Calculated properties

With PBE, we obtain for tetragonal CuBS2 in I-42d a unit cell volume of 229.8 Å³ and a number of atoms in the cell of 16.
Calculations on tetragonal Ru6ZnSi in P4/mmm with HISS yield a unit cell volume (Z = 1) of 103.9 Å³ and a volume per atom of 12.98 Å³.
Calculations on Li5IrZn2 in R-3m with r2SCAN yield a unit cell volume (hexagonal axes, Z = 3) of 363.1 Å³ and a volume per atom of 15.13 Å³.
With HSE06, we obtain for tetragonal HfTiAs in I4/mmm a unit cell volume (12 atoms) of 206.2 Å³ and a volume per atom of 17.18 Å³.
Calculations on cubic KAgNaIrH6 in F-43m with PBEsol yield a unit cell volume (40 atoms) of 435.4 Å³ and a volume per atom of 10.88 Å³.
With PBE, we obtain for ScAuGe in P63/mmc a unit cell volume (Z = 2) of 114.5 Å³.
Calculations on triclinic CaMn4O8 in P-1 with r2SCAN+U+rVV10 yield a unit cell volume (Z = 1) of 162.6 Å³ and a volume per atom of 12.51 Å³.
With r2SCAN, we obtain for tetragonal Zr4WN4 in I4/m a unit cell volume of 227.9 Å³ and a number of formula units Z of 2.
Calculations on Ni2VGa in Fm-3m with HSE06+D3 yield a unit cell volume (16 atoms) of 188.5 Å³.
With r2SCAN, we obtain for hexagonal Cu13Zn3 in P-6m2 a unit cell volume (Z = 1) of 188.5 Å³ and a volume per atom of 11.78 Å³.
Calculations on Heusler VNi2Sn in Fm-3m with rMS-RPBEl yield a unit cell volume of 218.9 Å³ and a number of atoms in the cell of 16.
With MS0, we obtain for monoclinic Sr2AgAuO4 in C2/m a unit cell volume (16 atoms) of 253.7 Å³.
With SOGGA, we obtain for orthorhombic Mg4TeS3 in Amm2 a unit cell volume of 410.2 Å³ and a number of formula units Z of 2.
With PBEsol, we obtain for h-tungstia in P6/mmm a unit cell volume (12 atoms) of 178.9 Å³.
With r2SCAN, we obtain for LiSrPt in Pnma a unit cell volume (12 atoms) of 270.2 Å³ and a volume per atom of 22.52 Å³.
Calculations on monoclinic Sr3Pt2P4 in C2/m with r2SCAN yield a unit cell volume (18 atoms) of 387.9 Å³ and a volume per atom of 21.55 Å³.
Calculations on cubic CoSi (cobalt monosilicide) in Fm-3m with PBE yield a unit cell volume of 101.3 Å³ and a number of formula units Z of 4.
Calculations on CrOF2 in P4/mmm with r2SCAN (remark: not the ground state) yield a unit cell volume of 51.71 Å³, a number of atoms in the cell of 4 and a volume per atom of 12.93 Å³.
Calculations on hexagonal HfAuZn in P63/mmc with r2SCAN yield a unit cell volume of 103.5 Å³ and a number of atoms in the cell of 6.
Calculations on 15R-zinc monosulfide with PET-OMat-S+D3(BJ) (machine-learned potential) yield a unit cell volume (hexagonal axes, 30 atoms) of 584.0 Å³.
Calculations on monoclinic Cd4FeOTe2Se2 in C2 with SevenNet-l3i5 (machine-learned potential) yield a unit cell volume of 548.7 Å³, a number of formula units Z of 2 and a volume per atom of 27.44 Å³.
With r2SCAN, we obtain for orthorhombic Ca3Ag4Sn4 in Immm a unit cell volume of 531.5 Å³, a number of atoms in the cell of 22 and a volume per atom of 24.16 Å³.
With PBE+D3(BJ), we obtain for AsSb3Se2Te4 in R3m a unit cell volume (hexagonal axes) of 850.6 Å³ and a number of formula units Z of 3.
Calculations on rhombohedral Ca2Ni3Au in R-3m with AM05 yield a unit cell volume (hexagonal axes, Z = 3) of 291.3 Å³ and a volume per atom of 16.18 Å³.
With r2SCAN+U, we obtain for monoclinic Sr2NiV11O22 in Pm a unit cell volume of 381.2 Å³ and a number of atoms in the cell of 36.
Calculations on tetragonal AgHg2GaTe4 in I-42m with PBEsol yield a unit cell volume (Z = 2) of 513.7 Å³.
With PET-MAD-S 1.6 (machine-learned potential), we obtain for rhombohedral BaHgTe2 in R-3m a unit cell volume (hexagonal axes, 12 atoms) of 426.3 Å³.
With r2SCAN+rVV10, we obtain for V2CrS4Se2 in P3m1 (remark: doubtful) a unit cell volume of 172.6 Å³, a number of atoms in the cell of 9 and a volume per atom of 19.18 Å³.
With r2SCAN, we obtain for cubic Fr2KRhF6 in Fm-3m a unit cell volume of 767.6 Å³ and a number of atoms in the cell of 40.
With mBEEF, we obtain for orthorhombic ordered Ta0.5Nb0.5MoP2 in Pmm2 a unit cell volume of 118.5 Å³, a number of atoms in the cell of 8 and a volume per atom of 14.81 Å³.
Calculations on BeSc2P2S in P-6m2 with PET-OMat-S (machine-learned potential) yield a unit cell volume of 127.9 Å³ and a number of formula units Z of 1.
With LDA, we obtain for B4N3As in P-6m2 a unit cell volume of 87.60 Å³, a number of formula units Z of 1 and a volume per atom of 10.95 Å³.